Computed values

| formula | symmetry | theory | result |
|---|---|---|---|
| Y4Fe2In5 | P2/m | r2SCAN | energy above hull 157 meV/atom; cohesive energy 3.79 eV/atom; states at Fermi level 0.67 per eV per atom; unenhanced Sommerfeld coefficient 17.5 mJ/(mol K²); density 6.54 g/cm³ |
| Fe1 La5 Pb3 | P6_3/mcm | r2SCAN | energy above hull 142 meV/atom; cohesive energy 4.17 eV/atom; states at Fermi level 0.43 per eV per atom; unenhanced Sommerfeld coefficient 9.18 mJ/(mol K²); density 7.79 g/cm³; formation energy with spin-orbit coupling -0.546 eV/atom |
| Mo15Se19 | R-3c | r2SCAN | energy above hull 49 meV/atom; cohesive energy 4.48 eV/atom; states at Fermi level 0.49 per eV per atom; unenhanced Sommerfeld coefficient 39.4 mJ/(mol K²); density 6.14 g/cm³ |
| ordered Hf1.5Zr1.5In | Pmmm | r2SCAN | energy above hull 6 meV/atom; cohesive energy 5.36 eV/atom; states at Fermi level 0.72 per eV per atom; unenhanced Sommerfeld coefficient 6.80 mJ/(mol K²); density 9.85 g/cm³; formation energy with spin-orbit coupling -0.238 eV/atom |
| MnFe14Si | Cmmm | r2SCAN | energy above hull 37 meV/atom; cohesive energy 4.61 eV/atom; states at Fermi level 0.62 per eV per atom; unenhanced Sommerfeld coefficient 23.5 mJ/(mol K²); density 7.66 g/cm³ |
| Cu3 La1 Si1 | Cmcm | r2SCAN | energy above hull 55 meV/atom; cohesive energy 4.41 eV/atom; states at Fermi level 0.45 per eV per atom; unenhanced Sommerfeld coefficient 5.25 mJ/(mol K²); density 6.91 g/cm³ |
| inverse Heusler Fe2MnGa | - | r2SCAN | energy above hull 31 meV/atom; cohesive energy 3.96 eV/atom; states at Fermi level 0.37 per eV per atom; unenhanced Sommerfeld coefficient 3.48 mJ/(mol K²); density 7.82 g/cm³ |
| Ba1 Bi3 Cu1 | Pmn2_1 | r2SCAN+rVV10 | energy above hull 131 meV/atom; cohesive energy 3.16 eV/atom; states at Fermi level 0.49 per eV per atom; unenhanced Sommerfeld coefficient 5.75 mJ/(mol K²); density 9.09 g/cm³; formation energy with spin-orbit coupling -0.365 eV/atom |
| Y6CuTe2 | P-62m | r2SCAN+rVV10 | energy above hull 21 meV/atom; cohesive energy 4.66 eV/atom; states at Fermi level 0.78 per eV per atom; unenhanced Sommerfeld coefficient 16.56 mJ/(mol K²); density 5.86 g/cm³; formation energy with spin-orbit coupling -0.749 eV/atom |
| Ag2 Hg1 Sn1 Te4 | I-42m | r2SCAN+rVV10 | energy above hull 20 meV/atom; cohesive energy 2.71 eV/atom; states at Fermi level 0.009 per eV per atom; unenhanced Sommerfeld coefficient 0.16 mJ/(mol K²); density 6.51 g/cm³; formation energy with spin-orbit coupling -0.140 eV/atom |
| Ta4InSiC2 | P-6m2 | r2SCAN | energy above hull 98 meV/atom; cohesive energy 7.28 eV/atom; states at Fermi level 0.34 per eV per atom; unenhanced Sommerfeld coefficient 6.40 mJ/(mol K²); density 12.65 g/cm³; formation energy with spin-orbit coupling -0.515 eV/atom |
| Rh3P2 | P-4m2 | r2SCAN | energy above hull 67 meV/atom; cohesive energy 5.38 eV/atom; states at Fermi level 0.44 per eV per atom; unenhanced Sommerfeld coefficient 5.20 mJ/(mol K²); density 8.87 g/cm³ |
| Ag2 Br9 Ca1 Cs3 | P-3m1 | r2SCAN+rVV10 | energy above hull 40 meV/atom; cohesive energy 3.06 eV/atom; states at Fermi level 0.27 per eV per atom; unenhanced Sommerfeld coefficient 9.6 mJ/(mol K²); density 4.64 g/cm³ |
| Pd6Cu5Al | Cmmm | r2SCAN | energy above hull 0.0 meV/atom; cohesive energy 4.31 eV/atom; states at Fermi level 0.23 per eV per atom; unenhanced Sommerfeld coefficient 6.6 mJ/(mol K²); density 10.23 g/cm³ |
| Eu1 Pd2 Y1 | Amm2 | r2SCAN | energy above hull 26 meV/atom; cohesive energy 4.41 eV/atom; states at Fermi level 0.68 per eV per atom; unenhanced Sommerfeld coefficient 6.44 mJ/(mol K²); density 8.02 g/cm³ |
| Ag3Ga6Al | P-3m1 | r2SCAN | energy above hull 85 meV/atom; cohesive energy 2.86 eV/atom; states at Fermi level 0.27 per eV per atom; unenhanced Sommerfeld coefficient 6.4 mJ/(mol K²); density 7.46 g/cm³ |